r2SCAN predicts that RuPd15B8 [Cm] has a magnetic moment per formula unit of 0.00 μB.
TASK gives VSe [P63/mmc] (remark: not the ground state) a magnetic moment of 3.0 μB per formula unit.
PBEsol gives intermetallic CoRhNi₁₀ [I4/mmm] (remark: another spin order may be lower) a net moment of 8.96 μB/formula unit.
r2SCAN+rVV10 predicts that intermetallic Zr₃Tc₂In [P4/mmm] has a magnetic moment per formula unit of 0.00 μB.